Calculated properties

Q: What does r2SCAN meta-GGA give for Cl substituting for O (next to 1 Cu and 2 Mo) in CuMoO4-III (P-1) (6.25% Cl) (remark: not the ground state)?
A: The mean dopant-site bond length (CN = 3) is 2.541 Å and the ΔV_atom/V_atom is 30.82 %.